Computed values

crystal	space group	method	result
hexagonal diamond Si	-	revPBE	unit cell volume 82.64 Å³; number of atoms in the cell 4
intermetallic Ba2ZnBi2	Ibam, No. 72	DFT (PBEsol)	unit cell volume 727.8 Å³; number of formula units Z 4; volume per atom 36.39 Å³
intermetallic Nb5VMo2	C2, No. 5	mBEEF	volume of the unit cell (16 atoms) 263.2 Å³
Hf2Nb2C3 (hafnium niobium carbide)	P-1, No. 2	PET-OMAD-S (machine-learned potential)	cell volume (Z = 1) 92.12 Å³
InGaAl2N4 (indium gallium aluminum nitride)	I-4, No. 82	DFT (LDA)	cell volume 183.8 Å³; number of formula units Z 2
intermetallic YNi2Al2	I4/mmm, No. 139	PET-OMat-S (machine-learned potential)	volume of the conventional unit cell 163.9 Å³; number of formula units Z 2; volume per atom 16.39 Å³
KCuH2Se2O6Br	P2/c, No. 13	DFT (r2SCAN)	unit cell volume (26 atoms) 391.8 Å³
W2TiMoS8 (tungsten titanium molybdenum sulfide)	P3m1, No. 156	rVV10	volume of the conventional unit cell (Z = 1) 225.7 Å³
intermetallic CeIrAl4Ga2	P4/mmm, No. 123	PET-OMat-S (machine-learned potential)	conventional cell volume 150.0 Å³; number of atoms in the cell 8
orthorhombic Cu2GeSe3	Imm2	DFT (PBEsol)	unit cell volume (12 atoms) 254.6 Å³
GaCuGeSiAs4	I-4, No. 82	DFT (r2SCAN)	unit cell volume (Z = 2) 345.0 Å³
intermetallic CoNi3Pd4	R-3m, No. 166	DFT (PBEsol)	volume of the unit cell (hexagonal axes) 305.4 Å³; number of formula units Z 3